| crystal | system | method | remark | transition level ε(+1/−3) measured from the VBM [eV] | transition level ε(+1/−3) measured down from the CBM [eV] |
|---|---|---|---|---|---|
| anatase (titania) | F_O–V_Ti | hybrid DFT (HSE06) | the host may rearrange around F_O–v_Ti(+1) | 1.79 | 1.86 |